Calculated properties

* (NH3OH)2TiF6·2H2O [P21/c]: r²SCAN+U+rVV10 Pugh ratio (K/G) 2.62, speed of sound (longitudinal) 4.59 km/s, speed of sound (transverse waves) 2.31 km/s, Debye sound velocity v$_D$ 2.59 km/s, Debye characteristic temperature 382 K, amorphous limit of the lattice thermal conductivity 1.3 W/(m K)
* La$_3$Rh$_2$Zn$_2$Si$_4$ (lanthanum rhodium zinc silicide) [Immm, orthorhombic]: DFT (r2SCAN) (remark: metallic, and in good metals electrons carry most of the heat) Pugh ratio (K/G) 1.52, speed of sound (longitudinal) 5.46 km/s, speed of sound (transverse waves) 3.23 km/s, Debye sound velocity v$_D$ 3.58 km/s, Debye characteristic temperature 393 K, amorphous limit of the lattice thermal conductivity 0.90 W/(m K)
* Ti$_4$AuC$_2$ (titanium gold carbide) [Cmcm, orthorhombic]: DFT (r2SCAN) (remark: metallic, and in good metals electrons carry most of the heat) Pugh ratio (K/G) 1.78, speed of sound (longitudinal) 6.75 km/s, speed of sound (transverse waves) 3.82 km/s, Debye sound velocity v$_D$ 4.25 km/s, Debye characteristic temperature 533 K, amorphous limit of the lattice thermal conductivity 1.4 W/(m K)
* Ta$_3$GeB [Cmcm, orthorhombic]: DFT (r2SCAN) (remark: metallic, and in good metals electrons carry most of the heat) Pugh ratio (K/G) 1.94, speed of sound (longitudinal) 5.21 km/s, speed of sound (transverse waves) 2.88 km/s, Debye sound velocity v$_D$ 3.21 km/s, Debye characteristic temperature 387 K, amorphous limit of the lattice thermal conductivity 1.0 W/(m K)
* LuPdGa$_2$ intermetallic [Cmcm, orthorhombic]: DFT (r2SCAN) (remark: metallic, and in good metals electrons carry most of the heat) Pugh ratio (K/G) 1.99, speed of sound (longitudinal) 4.37 km/s, speed of sound (transverse waves) 2.40 km/s, Debye sound velocity v$_D$ 2.68 km/s, Debye characteristic temperature 306 K, amorphous limit of the lattice thermal conductivity 0.75 W/(m K)
* Sc$_4$PtCu$_2$Ga intermetallic [R$\bar{3}$m, rhombohedral]: DFT (r2SCAN) (remark: metallic, and in good metals electrons carry most of the heat) Pugh ratio (K/G) 2.25, speed of sound (longitudinal) 4.99 km/s, speed of sound (transverse waves) 2.64 km/s, Debye sound velocity v$_D$ 2.95 km/s, Debye characteristic temperature 337 K, amorphous limit of the lattice thermal conductivity 0.84 W/(m K)
* Mn$_2$Pt$_6$B (manganese platinum boride) [Fm$\bar{3}$m, cubic]: DFT (r2SCAN) (remark: metallic, and in good metals electrons carry most of the heat) Pugh ratio (K/G) 3.76, speed of sound (longitudinal) 4.24 km/s, speed of sound (transverse waves) 1.88 km/s, Debye sound velocity v$_D$ 2.12 km/s, Debye characteristic temperature 259 K, amorphous limit of the lattice thermal conductivity 0.75 W/(m K)
* Ti4FeRu5 [P4/mmm]: DFT (r2SCAN) (remark: metallic, and in good metals electrons carry most of the heat) Pugh ratio (K/G) 1.99, speed of sound (longitudinal) 6.59 km/s, speed of sound (transverse waves) 3.61 km/s, Debye sound velocity v$_D$ 4.03 km/s, Debye characteristic temperature 496 K, amorphous limit of the lattice thermal conductivity 1.3 W/(m K)
* Ta2Mn3Fe [R-3m]: DFT (r2SCAN) (remark: metallic, and in good metals electrons carry most of the heat) Pugh ratio (K/G) 1.56, speed of sound (longitudinal) 5.23 km/s, speed of sound (transverse waves) 3.08 km/s, Debye sound velocity v$_D$ 3.41 km/s, Debye characteristic temperature 425 K, amorphous limit of the lattice thermal conductivity 1.1 W/(m K)
* Ag$_3$Au$_3$In intermetallic [P6$_3$/m, hexagonal]: DFT (r2SCAN) (remark: metallic, and in good metals electrons carry most of the heat) Pugh ratio (K/G) 4.32, speed of sound (longitudinal) 3.35 km/s, speed of sound (transverse waves) 1.41 km/s, Debye sound velocity v$_D$ 1.59 km/s, Debye characteristic temperature 181 K, amorphous limit of the lattice thermal conductivity 0.50 W/(m K)
* Sr$_3$RhN$_3$ (strontium rhodium nitride) [P6$_3$/m, hexagonal]: DFT (r2SCAN) Pugh ratio (K/G) 1.86, speed of sound (longitudinal) 4.94 km/s, speed of sound (transverse waves) 2.76 km/s, Debye sound velocity v$_D$ 3.08 km/s, Debye characteristic temperature 341 K, amorphous limit of the lattice thermal conductivity 0.81 W/(m K)
* CaFeF$_6$ (calcium iron fluoride) [P$\bar{1}$, triclinic]: r²SCAN+U Pugh ratio (K/G) 1.18, speed of sound (longitudinal) 3.48 km/s, speed of sound (transverse waves) 2.19 km/s, Debye sound velocity v$_D$ 2.41 km/s, Debye characteristic temperature 299 K, amorphous limit of the lattice thermal conductivity 0.76 W/(m K)